Simulation summary

alpha-bismuth triborate
functional: r2SCAN
unit cell volume: 227.2 Å³
number of formula units Z: 2

Mg$_{4}$AsCl$_{5}$ (P$\bar{6}$2m)
functional: SCAN
cell volume V: 246.7 Å³
number of formula units Z: 1